Simulation summary

- Ag4As (I4/m): r²SCAN ρλ product along the least favorable axis 18.8 ×10⁻¹⁶ Ω m²
- VGeSb (P4/nmm): r²SCAN ρλ product along the least favorable axis 78.5 ×10⁻¹⁶ Ω m²
- Sc2MgPd4Al (R-3m): r²SCAN ρλ product along the least favorable axis 9.95 ×10⁻¹⁶ Ω m²
- Mn2Au6Ga (P42/mnm): r²SCAN ρλ product along the least favorable axis 15.7 ×10⁻¹⁶ Ω m², transport spin polarization P_t 42 %
- TiAuGa2 (Cmcm): r²SCAN ρλ product along the least favorable axis 52.1 ×10⁻¹⁶ Ω m²
- LaRh2Al5 (Immm): r²SCAN ρλ product along the least favorable axis 23.0 ×10⁻¹⁶ Ω m²
- Ba3Au4Sn2 (C2/m): r²SCAN ρλ product along the least favorable axis 75.5 ×10⁻¹⁶ Ω m², transport spin polarization P_t 4 %
- Sr2MgPd4In3 (P-4m2): r²SCAN ρλ product along the least favorable axis 23.6 ×10⁻¹⁶ Ω m²
- Ta2IrB2 (Immm): r²SCAN ρλ product along the least favorable axis 18.0 ×10⁻¹⁶ Ω m²
- CrFe2Pt (I4/mmm): r²SCAN ρλ product along the least favorable axis 10.8 ×10⁻¹⁶ Ω m², transport spin polarization P_t -3 %
- BaZn2Ga6 (P4/mmm): r²SCAN ρλ product along the least favorable axis 40.1 ×10⁻¹⁶ Ω m²
- Ba4SrAg5 (P4/mmm): r²SCAN ρλ product along the least favorable axis 17.9 ×10⁻¹⁶ Ω m²
- Cu6ZnSn (P-6m2): r²SCAN ρλ product along the least favorable axis 10.0 ×10⁻¹⁶ Ω m²
- Y8GaSe4S3 (R-3m): r²SCAN ρλ product along the least favorable axis 46.2 ×10⁻¹⁶ Ω m²
- SrCa4Pd (Immm): r²SCAN ρλ product along the least favorable axis 33.1 ×10⁻¹⁶ Ω m²
- YNi2Cu3 (P6/mmm): r²SCAN ρλ product along the least favorable axis 18.1 ×10⁻¹⁶ Ω m²